Calculated properties

OsZrGe in P-62m, no. 189
functional: DFT-r2SCAN
theoretical band gap: 0.00 eV